r2SCAN+U gives Li3Ni4O8 (C2/m) (remark: Some of its fitted couplings may be false, so none of these values can be relied on) a Curie point temperature of 24 K, a mean-field critical temperature of 36 K, a Weiss constant θ of -2.4 K, a magnon bandwidth W of 28 meV, a spin wave stiffness parameter Dsw of 112 meV Å² and an exchange stiffness A of 0.34 pJ/m.
DFT-r2SCAN gives Nb2(PO4)3 (C2/c) a Curie point temperature of 78 K, a mean-field critical temperature of 162 K, a Weiss constant θ of 162 K and a magnon bandwidth W of 325 meV.
r2SCAN+U+rVV10 predicts that K2MnBr6 (P21/c) has a Curie point temperature of 12 K, a mean-field critical temperature of 16 K, a Weiss constant θ of 16 K, a magnon bandwidth W of 4.0 meV, a spin wave stiffness parameter Dsw of 23 meV Å² and an exchange stiffness A of 0.10 pJ/m.
DFT-r2SCAN predicts that K2Tl2IrO6 (C2/m) has a Curie point temperature of 226 K, a mean-field critical temperature of 449 K, a Weiss constant θ of 449 K and a magnon bandwidth W of 360 meV.
r2SCAN+U gives Ni2HfSnO6 (R3) a Curie point temperature of 45 K, a mean-field critical temperature of 63 K, a Weiss constant θ of -66 K and a magnon bandwidth W of 17 meV.
DFT-r2SCAN gives WCo2 (P63/mmc) a Curie point temperature of 1200 K, a mean-field critical temperature of 1560 K, a Weiss constant θ of 1550 K and a magnon bandwidth W of 675 meV.
DFT-r2SCAN predicts that MgV6P4 (P-6m2) has a Curie point temperature of 457 K, a mean-field critical temperature of 760 K, a Weiss constant θ of -121 K and a magnon bandwidth W of 506 meV.
r2SCAN+U predicts that CrNbVO6 (P42nm) has a Curie point temperature of 111 K, a mean-field critical temperature of 167 K, a Weiss constant θ of 94 K, a magnon bandwidth W of 121 meV, a spin wave stiffness parameter Dsw of 77 meV Å² and an exchange stiffness A of 1.3 pJ/m.